r²SCAN+rVV10 predicts that triclinic C₉H₁₀CuN₆O (P1̄) has a magnetic moment on the copper atom of 0.61 μB and a magnetic moment on the oxygen atom of 0.07 μB.
r²SCAN predicts that tetragonal MoNi₉In₂ (P4/mmm) has a bare Drude plasma energy of 2.19 eV, a minimum unscreened plasma energy over polarizations of 1.53 eV, a lowest plasmon frequency of 14.18 eV, a localised surface plasmon Q factor (−ε1/ε2) for 633 nm light of 0.25, a solar energy absorption of an opaque layer of 33 % and a VLT (10 nm film) of 16 %.
PBEsol+DMFT gives a (001)-oriented monoclinic Cr₂Rh₃Pt₄ surface (C2/m) (15.3-Å-thick slab) (remark: not the ground state) a largest long-lived d-shell local moment in the paramagnetic state of 3.409 μB and a largest instantaneous d-shell magnetic moment of 3.698 μB.
r²SCAN gives tetragonal Ca₂Pd₃Ga₄Ge (P4̄m2) a C11 of 103 GPa, a C12 of 62.1 GPa, a C13 of 82.6 GPa, a C33 of 130 GPa, a C44 of -0.1 GPa and a C66 of 20.0 GPa.
r²SCAN + SOC predicts that orthorhombic SrBiF₅ (Pbcm) has a spin-splitting energy ΔE (VB) of 0.00 meV, a valence-band spin-splitting constant of 0.00 eV Å, a conduction band spin-splitting energy of 0.00 meV and a spin-splitting coefficient αCB of 0.00 eV Å.
HSE12 gives trigonal Hf₂Ru (P3̄m1) a cell volume per atom of 18.4 Å³ per atom.
r²SCAN gives monoclinic Ca₃Mg₇Au₄ (C2/m) a reflectance (λ = 450 nm) of 71 %, a reflectance (λ = 550 nm) of 77 %, a reflectance (λ = 633 nm) of 78 % and a reflectance (λ = 650 nm) of 78 %.
r²SCAN with HSE06 band edges predicts that interstitial Ta in ZrO2 (P42/nmc) (remark: further charges may be stable) has a ZPL energy for hole capture by the +3 charge state of 3.31 eV and a mean energy of the phonons coupled to hole capture by a centre of charge +3 of 62 meV.
r²SCAN gives trigonal Hf₂CuAuGa₂ (P3m1) a modulus of rigidity of 77.0 GPa, an elastic modulus of 196 GPa, a negative ratio of transverse to axial strain of 0.27, a volumetric mass density of 12.2 g/cm³, a bulk modulus under hydrostatic loading of 139 GPa and an elastic anisotropy (universal index) of 0.22.
PET-MAD-S 1.6 (machine-learned potential) gives Cd4SeSPo2 (Ama2) a G_VRH of 13.14 GPa, an E_Hill of 35.76 GPa, a highest Γ-point phonon frequency of the simulation cell of 257.5 1/cm, an E − E(I4̄ ordering) of 9.368 meV per atom, a polycrystalline Poisson's ratio ν (Hill average) of 0.361 and a polycrystalline longitudinal sound velocity of 3.093 km/s.
r²SCAN gives half-Heusler NiZnSb a compression modulus of 112 GPa.
LDA gives monoclinic InSbS₃ (C2/m) a cell volume per atom of 23.0 Å³ per atom.
r²SCAN, of the electrons alone, at long wavelengths gives rhombohedral mercury titanate (HgTiO₃) (R3c) a birefringence of 0.226 and a refr. index of 2.640.
r²SCAN predicts that v_In in amorphous InO (atomic ratio In:O = 40:60) (mean over sites, Fermi level at the valence band's top, against tetragonal In) (remark: the same calculation in HSE06 failed its lab check; a learned potential made the glass) has a ΔEf (charge state -1) of 7.09 eV, a ΔEf (charge state -2) of 8.32 eV and a ΔEf (charge state -3) of 9.10 eV.
AM05 gives Te_Se× (site 1 of 2) in tetragonal Zn₆S₂Se₃Te (P4̄m2) (cell size N_atoms = 24) a calculated width of the largest electronic gap close to EF of 1.254 eV and a calculated energy gap between occupied and unoccupied states of 1.254 eV.
r²SCAN shifted to the HSE06 gap gives ZnNbF6 (P-1) a long-wavelength limit of the optical refractive index n∞ of 1.55, a high-frequency dielectric constant ε∞ of 2.40, an index of refraction at 589 nm of 1.59, a static electronic birefringence of 0.018, a Δn(589 nm) of 0.040 and an E_onset (direct absorption, α = 1/μm) of 2.34 eV.
r²SCAN predicts that Sc2Pd2Al3 (C2/m) has a bandwidth of hyperbolic dispersion of 0.00 eV and an absorptive part ε2 of the interband dielectric function averaged from 800 to 2500 nm of 39.
r²SCAN gives orthorhombic Sr₃Au₂Zn₃ (Cmcm) a N(EF) of 0.62 per eV per atom.
GFN1-xTB (tight binding) gives WSi5C6 (C222) a lowest zone-center optical phonon frequency (negative if imaginary) of 98.70 1/cm.
GGA-PBEsol gives orthorhombic Li₄CuNBrCl (Imm2) (remark: without LO-TO splitting) a top zone-centre optical mode of 785 1/cm.
r²SCAN predicts that cubic Ti₃Zn₂N (P4₁32) has a calculated band gap of 0.00 eV.
r²SCAN shifted to the HSE06 gap gives orthorhombic SrMoON₂ (Pmc2₁) a refractive index na at 589 nm of 4.70, a refractive index nb at 589 nm of 2.84 and an index of refraction along c at a wavelength of 589 nm of 2.64.
r²SCAN gives CaRh2B2 (I4/mmm) a L* (CIELAB colour) of 69, a CIELAB a* of -1, a CIELAB b* of 9 and a metric chroma C*ab of 9.
r²SCAN+rVV10 gives monoclinic BaRhSb (P2₁/c) a cell volume per atom of 28.0 Å³ per atom.